tetragonal Cu$_{2}$InGaTe$_{4}$ (I-4, no. 82), (101) facet, terminated by Te over In, from the bulk band edges; r2SCAN+rVV10; surface electron affinity χ: 4.17 eV
TiO$_{2}$(112) [I4$_{1}$/amd] on a cubic GaAs(110) substrate; r2SCAN+rVV10 with HSE06 band edges; E$_{v}$(TiO$_{2}$) - E$_{v}$(GaAs): -3.42 eV; E$_{c}$(TiO$_{2}$) - E$_{c}$(GaAs): -1.13 eV
tetragonal Pt6RhSc (P4/mmm); r2SCAN; mean Bader atomic volume of scandium: 9.0 Å3; mean Bader atomic volume of rhodium: 13.6 Å3; mean Bader atomic volume of platinum: 16.8 Å3
monoclinic C$_{7}$H$_{11}$N$_{3}$O$_{5}$ (P2$_{1}$, no. 4); r2SCAN+rVV10; mean Bader atomic volume of carbon: 5.9 Å3; mean Bader atomic volume of hydrogen: 4.8 Å3; mean Bader atomic volume of oxygen: 16.4 Å3; mean Bader atomic volume of nitrogen: 13.0 Å3
amorphous HfO$_{2}$-doped ZrO$_{2}$ (9 mol% HfO$_{2}$); r2SCAN with HSE06's shift (remark: a learned potential made the glass); calculated Tauc-plot optical bandgap: 5.072 eV; refractive index (633 nm): 2.221
hexagonal Mo$_{4}$GaC$_{2}$P (P-6m2, no. 187); PET-OMat-S (machine-learned potential) (remark: without LO-TO splitting); highest optical phonon frequency at Γ: 575 cm⁻¹
Ag7NbS6 (Pc); r2SCAN; E_above_hull: 29 meV/atom; E$_{coh}$: 3.51 eV per atom; density ρ: 5.80 g/cm3
monoclinic Y$_{5}$NiS$_{4}$ (C2/m, no. 12); r2SCAN; resistivity–mean free path product along the worst axis: 45.2 ×10⁻¹⁶ Ω m²